Computed values

According to MS1, U₂Ta intermetallic (No. 191) has a cell volume of 54.86 Å³, a number of atoms in the cell of 3 and a volume per atom of 18.29 Å³.
According to r²SCAN, Co₂PtCu intermetallic (No. 164) has a cell volume of 295.0 Å³ and a number of formula units Z of 6.
At the PBEsol level, the lead aluminum oxide PbAl₂O₄ (No. 182) shows a cell volume of 197.2 Å³ and a number of formula units Z of 2.
At the HSE06 level, the potassium gold phosphide KAu₂P₂ (No. 139) shows a cell volume of 197.9 Å³ and a number of atoms in the cell of 10.
At the r²SCAN level, Y₂Au₂GeSi (No. 187) shows a cell volume (6 atoms) of 126.0 Å³.
At the HSE12s+SOC level, the beryllium zinc cadmium telluride BeZnCd₄Te₆ (No. 8) shows a cell volume of 760.2 Å³, a number of formula units Z of 2 and a volume per atom of 31.68 Å³.
At the LDA level, NaSr2LaSe4 (P2/m) shows a cell volume (8 atoms) of 221.7 Å³ and a volume per atom of 27.71 Å³.
According to r²SCAN, the strontium copper silver nitride Sr₂CuAgN (No. 123) has a cell volume (Z = 1) of 108.8 Å³.
At the r²SCAN level, Ba2NiCu3Si2 (P3m1) shows a cell volume (Z = 1) of 166.7 Å³.
According to r²SCAN, the zirconium iron nitride Zr₂FeN (No. 194) has a cell volume (Z = 2) of 121.4 Å³ and a volume per atom of 15.18 Å³.
At the r²SCAN level, the sodium magnesium arsenide NaMgAs (No. 129) shows a cell volume (6 atoms) of 137.3 Å³.
According to PET-OMat-S (machine-learned potential), the scandium lutetium oxide ScLuO₃ (No. 156) has a cell volume of 60.02 Å³ and a number of formula units Z of 1.
According to r²SCAN, La5Ga2As (I4/mcm) has a cell volume of 926.4 Å³ and a number of formula units Z of 4.
According to r²SCAN, the manganese palladium telluride MnPd₄Te (No. 139) has a cell volume of 431.8 Å³ and a number of atoms in the cell of 24.
At the LDA level, Pt₂Co₂GeSi₃ (No. 6) shows a cell volume (8 atoms) of 105.5 Å³.
According to PBEsol, Mo₄IrRhAl₆ intermetallic (No. 164) has a cell volume of 172.7 Å³ and a number of atoms in the cell of 12.
At the MACE-MPA-0 (machine-learned potential) level, Pb2SnSe3 (I4/mmm) shows a cell volume (Z = 2) of 352.5 Å³ and a volume per atom of 29.37 Å³.
At the r²SCAN+rVV10 level, SbSe (No. 164) shows a cell volume of 336.6 Å³ and a number of formula units Z of 6.
At the HSE06 level, the cadmium mercury zinc selenide CdHg₂Zn₂Se₅ (No. 160) shows a cell volume (hexagonal axes, 30 atoms) of 803.0 Å³.
At the r²SCAN+rVV10 level, NbTeF₂ (No. 12) shows a cell volume (48 atoms) of 1029 Å³.
At the HSEsol level, Al₃₁Ge₁₆BiTe₁₆ (No. 3) shows a cell volume (Z = 1) of 1697 Å³.
According to r²SCAN, the tungsten germanide W₄Ge₃ (No. 129) has a cell volume (Z = 6) of 642.2 Å³.
At the PBEsol level, In3BP4 (Imm2) shows a cell volume (16 atoms) of 359.0 Å³.
At the r²SCAN level, the neodymium boride NdB₆ (No. 221) shows a cell volume (Z = 1) of 70.35 Å³.
According to PET-OMat-S (machine-learned potential), Ag3Sb (Pmmn) has a cell volume of 158.5 Å³, a number of atoms in the cell of 8 and a volume per atom of 19.81 Å³.
At the bond-order (force field) level, ordered CdSe₀.₆Te₀.₄ (No. 44) shows a cell volume (20 atoms) of 599.2 Å³.
According to HSE06+D3(BJ), the tantalum molybdenum rhenium selenide TaMo₂ReSe₈ (No. 25) has a cell volume of 224.8 Å³ and a number of atoms in the cell of 12.
At the r²SCAN+rVV10 level, the rubidium indium sulfide RbIn₃S₅ (No. 10) shows a cell volume (Z = 3) of 662.3 Å³.
At the r²SCAN level, La₃Y₃MgIn₂Al₃ (No. 44) shows a cell volume of 652.7 Å³ and a number of formula units Z of 2.
According to r²SCAN+rVV10, the calcium lead fluoride Ca₂PbF₆ (No. 62) has a cell volume (36 atoms) of 477.0 Å³ and a volume per atom of 13.25 Å³.
According to optB88-vdW, CaSbS2Br (C2/m) has a cell volume (20 atoms) of 549.8 Å³ and a volume per atom of 27.49 Å³.
According to MS-B86bl, RhNiAl intermetallic (No. 156) (remark: doubtful) has a cell volume of 79.23 Å³ and a number of formula units Z of 2.